Simulation summary

According to r²SCAN, K3Cu2Cl9 (space group P-3m1) has a mean Bader basin volume (K) of 21.0 Å³, a mean Bader basin volume (Cu) of 9.5 Å³ and a mean Bader basin volume (Cl) of 28.2 Å³.
According to HSE, trigonal LiMgCrF6 (space group P-31c, #163) has a sizes of the largest moments within atomic spheres (Cr) of 2.43 μB.
At the HSE level, tetragonal CaPdAl6 (space group P4/mmm, #123) (biaxially strained by -1.6% in the (001) plane) shows a lowest optical phonon at the zone centre (negative if imaginary) of 110.3 cm⁻¹.
According to r²SCAN, tetragonal NbNi8RhAl2 (space group P4/mmm, #123) has a mean Bader basin volume (Nb) of 11.7 Å³, a mean Bader basin volume (Ni) of 12.7 Å³, a mean Bader basin volume (Rh) of 15.3 Å³ and a mean Bader basin volume (Al) of 5.3 Å³.
According to r²SCAN, cubic Ni3Sb2S2 (space group I213, #199) has a nearest neighbours (Ni–S) of 2.16 Å and a nearest neighbours (Ni–Sb) of 2.62 Å.
According to r²SCAN+rVV10, monoclinic Ba4As (space group Cm, #8) has an elastic constant (C11) of 28.6 GPa, an elastic constant (C12) of 7.0 GPa, an elastic constant (C13) of 4.5 GPa, an elastic constant (C22) of 47.9 GPa, an elastic constant (C23) of 6.0 GPa and an elastic constant (C33) of 30.9 GPa.
According to PBEsol+DMFT, tetragonal Mn2CoIrPt4 (space group P4/mmm, #123) (2/2 SL) (remark: not the ground state) has a largest lasting moment of a d shell in the paramagnet of 3.618 μB and a largest instantaneous moment of a d shell of 3.780 μB.
According to r²SCAN, InGeO3 (space group P-31m) (at 600 K) has a median free path (heat carriers) of 91 nm, a median speed (heat carriers) of 3.1 km/s and a median lifetime (heat carriers) of 27 ps.
According to r²SCAN+U+rVV10, tetragonal Cs3MnBr5 (space group I4/mcm, #140) has a calculated band gap of 4.3 eV.
According to r²SCAN, rhombohedral Ru3Ni2Co2 (space group R-3m, #166) has a magnetic moment of 0.7 μB per atom.
At the PET-MAD-S 1.6 (machine-learned potential) level, ScIn3S6 (space group R-3) shows a bulk modulus of 81 GPa.
According to r²SCAN+rVV10 with HSE06 band edges, the TiSi2(111) (Fddd)/TiO2(100) (P42/mnm) interface (remark: this method failed a lab check: a barrier's change between two metals on one substrate) has an electron barrier of 0.45 eV and a hole barrier of 2.92 eV.
According to r²SCAN+rVV10, orthorhombic Rb2CoS2 (space group Ibam, #72) (T = 300 K) has a lattice thermal conductivity (a) of 1.3 W/(m K), a lattice thermal conductivity (b) of 0.84 W/(m K) and a lattice thermal conductivity (c) of 2.3 W/(m K).
At the r²SCAN level, rhombohedral BaZnAl4Si2 (space group R-3m, #166) shows a surface energy of the lowest termination of the easiest face of 0.85 J/m² and a work function of the lowest termination of the easiest face of 1.89 eV.
At the r²SCAN level, monoclinic Mg3Zr2TaN6 (space group C2/m, #12) (remark: metallic, and in good metals electrons carry most of the heat) shows a bulk over shear modulus of 1.40, a longitudinal sound speed of 7.80 km/s, a transverse sound speed of 4.71 km/s, a mean sound speed of 5.21 km/s, a Debye temperature of 696 K and a minimum lattice thermal conductivity of 1.9 W/(m K).
According to r²SCAN+rVV10, monoclinic Rb2BeI4 (space group P21/m, #11) has an energy above hull of 0.0 meV/atom, a cohesive energy of 2.92 eV/atom, a density of 4.09 g/cm³ and a formation energy with spin-orbit coupling of -1.279 eV/atom.